| compound | symmetry | system | method | remark | result |
|---|---|---|---|---|---|
| CaHf(AsO4)2 | I-4m2 | at 300 K | DFT (r2SCAN) | - | cubic forces at classical thermal displacements percent of harmonic 14; four phonon percent of heat carrying phonons scattering 5; tunnelling percent of conductivity 4 |
| Sr5Au2 | #15 | - | DFT (r2SCAN) | elastically unstable | elastic constant (C11) 26.7 GPa; elastic constant (C12) 12.8 GPa; elastic constant (C13) 16.7 GPa; elastic constant (C22) 37.9 GPa; elastic constant (C23) 18.8 GPa; elastic constant (C33) 41.7 GPa |
| Li8Ta2O9 | #2 | self-localized electron | DFT (r2SCAN) | - | trapping energy 0.37 eV; level below conduction band 1.33 eV; distortion energy 0.96 eV |
| Ag2HgSnSe2S2 | #42 | - | r²SCAN+rVV10 | - | vibrational free energy (50 K) 23 meV/atom; vibrational free energy (100 K) 15 meV/atom; vibrational free energy (200 K) -15 meV/atom; vibrational free energy (298 K) -56 meV/atom; vibrational free energy (600 K) -224 meV/atom; vibrational free energy (1000 K) -506 meV/atom |
| CaGe7N10 | #7 | - | r²SCAN+SOC | - | valence spin splitting 0.00 meV; conduction spin splitting 0.00 meV |
| Gd5Pb3 | P63/mcm | - | DFT (r2SCAN) | - | mean Bader charge (Gd) 1.24 e; mean Bader charge (Pb) -2.06 e |
| La2YSe4 | #63 | - | r²SCAN+rVV10 | - | electrons per atom (filled shells, La 5d) 1.9; electrons per atom (filled shells, La 4f) 0.2; band centre from the Fermi level (filled shells, La 4f) -3.12 eV; electrons per atom (filled shells, Y 4d) 1.7; electrons per atom (filled shells, Se 4p) 4.6; band centre from the Fermi level (filled shells, Se 4p) -4.01 eV |
| Cs3Cu2CdBr9 | #164 | - | r²SCAN+U+rVV10 | - | plasma frequency 1.61 eV; rms Fermi velocity 3.28 ×10⁵ m/s; resistivity times mean free path 68.0 ×10⁻¹⁶ Ω m²; lowest plasma frequency 1.45 eV; highest plasma frequency 1.68 eV; resistivity times mean free path along best axis 62.3 ×10⁻¹⁶ Ω m² |
| C3Se8 | #2 | at 1.5 GPa | MACE-MPA-0+D3(BJ) (machine-learned potential) | - | volume 22.0 Å³/atom |
| Ta6WRu3 | #11 | - | DFT (r2SCAN) | - | nearest neighbours (Ta–Ru) 2.69 Å; nearest neighbours (Ta–Ta) 2.75 Å; nearest neighbours (Ta–W) 2.75 Å |
| C13H12Cl2O5 | #4 | - | r²SCAN+rVV10 | - | energy above hull 246 meV/atom; cohesive energy 4.90 eV/atom; density 1.69 g/cm³ |
| Rb2Bi2(SeO3)3F2 | Cm | Ba on Rb's site, site 2a at 0.42 0 0.34, in the growth that favours it most | r²SCAN with HSE06 band edges | further charges may be stable | formation energy with Fermi level at valence band top (charge +1) -1.86 eV |
| SrEuI2F2 | #99 | - | r²SCAN+rVV10 | - | nearest neighbours (Sr–F) 2.49 Å; nearest neighbours (Eu–F) 2.51 Å; nearest neighbours (Eu–I) 3.36 Å; nearest neighbours (Sr–I) 3.39 Å |
| (001)-oriented Ge(TeO3)2 surface | #14 | terminated by O over Te, from the bulk band edges | hybrid DFT (HSE06) | - | surface electron affinity 2.79 eV |
| alpha-beryllium monoxide | - | interstitial beryllium (Be_i) | hybrid DFT (HSE06) | further charges may be stable | transition level above valence band (+2/+1) 6.37 eV; transition level below conduction band (+2/+1) 3.20 eV; transition level above valence band (+1/0) 6.43 eV; transition level below conduction band (+1/0) 3.14 eV |
| Ca3Ni2Zn4 | C2/m | - | DFT (r2SCAN) | - | plasma frequency 4.11 eV; rms Fermi velocity 4.71 ×10⁵ m/s; resistivity times mean free path 14.7 ×10⁻¹⁶ Ω m²; lowest plasma frequency 3.77 eV; highest plasma frequency 4.40 eV; resistivity times mean free path along best axis 13.0 ×10⁻¹⁶ Ω m² |